In2AlSb3 [No. 8]
functional: PET-OMat-S (machine-learned potential)
cell volume V (12 atoms): 321.1 Å³